With r²SCAN, we obtain for MgZr₂Cu₂ [P4/mbm] a relative change in magnetic moment per unit volumetric strain, (dM/M)/(dV/V) of 1.36 and a hydrostatic bulk modulus of 106 GPa. With r²SCAN, we obtain for the neutral V_Mg defect (site 2 of 3) in Mg₅Y₆Bi [Immm] (periodic cell with 24 atoms) a near-Fermi-level density of states (DOS, window half-width ≈ 0.4 eV) of 0.890 states/eV per atom.